Simulation summary

Cr2MoAg12 [I4/m] / DFT-PBEsol / conventional cell volume 488.9 Å³ / number of formula units Z 2